DFT results

| Formula | Space group | System | Method | Remark | Result |
|---|---|---|---|---|---|
| Ti6Al2O | - | (0001) film, about 9 Å thick (on the ordered crystal's own axes), with Sn for the outermost Ti | PBEsol+DMFT | - | γ 18.279 mJ/(mol K²) |
| Sc3PdC4 | Immm | - | DFT-r2SCAN | - | E above hull 75 meV atom⁻¹; cohesion energy 6.33 eV atom⁻¹; electronic DOS g(E_F) 0.25 per eV per atom; Sommerfeld constant without mass enhancement 4.80 mJ/(mol K²); volumetric mass density 5.11 g/cm3 |
| amorphous Hf₀.₅₄Zr₀.₄₆O₁.₁₅N₀.₅₆₇ | - | - | r²SCAN+rVV10 | a learned potential made the glass | vibrational contribution to the entropy at 300 K 2.41 k_B per atom; E_ZPE 67.7 meV atom⁻¹ |
| Ca₃Rh₂Zn₃ intermetallic | No. 63 | - | DFT-r2SCAN | - | E above hull 14 meV atom⁻¹; cohesion energy 3.14 eV atom⁻¹; electronic DOS g(E_F) 0.45 per eV per atom; Sommerfeld constant without mass enhancement 8.48 mJ/(mol K²); volumetric mass density 5.15 g/cm3 |